Calculated properties

orthorhombic Pt5Zn [Cmmm, no. 65] by r2SCAN meta-GGA → volume of the unit cell (12 atoms) 179.3 Å³
monoclinic La2PtSi3 [C2, no. 5] by DFT (PBEsol) → volume of the unit cell (12 atoms) 253.8 Å³
monoclinic Ba2SrMg2As4 [C2/m, no. 12] by PET-OMAD-S (machine-learned potential) → volume of the unit cell 498.2 Å³, number of atoms in the cell 18
orthorhombic Mg3La3CuAu2Zn3 [Imm2, no. 44] by DFT (PBEsol) → volume of the unit cell 510.7 Å³, number of formula units Z 2
LaTaO4 [C2/c] by DFT (PBEsol) → volume of the unit cell (Z = 4) 324.7 Å³
NaLu3MnF12 [P3] by r2SCAN meta-GGA → volume of the unit cell (Z = 1) 202.0 Å³, volume per atom 11.88 Å³
rhombohedral SnO2 [R32, no. 155] by PBE+D3(BJ) → volume of the unit cell (hexagonal axes, 27 atoms) 708.3 Å³, volume per atom 26.23 Å³
tetragonal Pb2C [I-4m2, no. 119] by DFT-LDA → volume of the unit cell 274.2 Å³, number of formula units Z 4
orthorhombic Ac4NiPdO8 [Cmmm, no. 65] by r²SCAN+U → volume of the unit cell (Z = 2) 423.6 Å³, volume per atom 15.13 Å³
rhombohedral In5Ga2PSb6 [R3m, no. 160] by MACE-MPA-0+D3(BJ) (machine-learned potential) → volume of the unit cell (hexagonal axes) 1328 Å³, number of formula units Z 3
monoclinic YInNb2O8 [P2, no. 3] by r2SCAN meta-GGA → volume of the unit cell 148.7 Å³, number of atoms in the cell 12
Nb3TiRh2 [P4mm] by MS-B86bl → volume of the unit cell (6 atoms) 97.98 Å³, volume per atom 16.33 Å³
NpF4 [I41/amd] by DFT (PBEsol) → volume of the unit cell (Z = 4) 312.8 Å³
monoclinic InCu5 [Pm, no. 6] by DFT (PBEsol) → volume of the unit cell 77.38 Å³, number of formula units Z 1, volume per atom 12.90 Å³
Pb2Si3C4Ge [I-4m2] by MACE-MPA-0 (machine-learned potential) (remark: doubtful: it relaxed to a cell whose proportions differ from the given one's by over 8%) → volume of the unit cell 313.3 Å³, number of formula units Z 2
Ba3Ag4In2 [C2/m] by r2SCAN meta-GGA → volume of the unit cell (18 atoms) 554.2 Å³, volume per atom 30.79 Å³